| compound | symmetry | system | method | remark | result |
|---|---|---|---|---|---|
| Mg3CdSSeTe2 | Cm, #8 | - | r2SCAN0+SOC | - | calculated E_gap 3.2 eV |
| Ca2ScUS6 | P21/c, #14 | - | DFT (r2SCAN) | - | largest magnetic moment from the spin density integrated over an atomic sphere 1.18 μ_B; energy change from the most favourable altermagnetic order to the most favourable competing order -0.9 meV per magnetic atom |
| scheelite SrWO4 | - | - | AMSET (on r2SCAN's bands) | - | electron mobility (μ_e) in the PD 2.0 cm2/V·s; mobility μ_p of holes in the photodiode material 1.7 cm2/V·s |
| CS2 | Pnma, #62 | - | r2SCAN+D3(BJ) | - | cell volume per atom 26 Å³/atom |
| MgRu4Si3 | P4/mmm, #123 | - | DFT (r2SCAN) | - | real part of the dielectric function at 633 nm 6.3; Im(ε) at 633 nm 5.3 |
| Mn3Ga | I4/mmm, #139 | - | DFT (r2SCAN) | - | mean Mn Bader volume 13.6 Å³; mean Ga Bader volume 16.9 Å³ |
| Ca2Mn2SbAsH2 | P21/m, #11 | (2+2) SL | DFT (PBEsol) | not the ground state | ρ_calc 5.180 g/cc; average nearest-neighbour interatomic distance 2.325 Å; cell parameter a 7.801 Å; lattice constant b 3.876 Å; lattice constant c 8.243 Å; lattice parameter β (conventional cell) 90.00 ° |
| Ni8Sn2Sb | Immm | - | DFT (r2SCAN) | - | cell volume per atom 13 Å³/atom |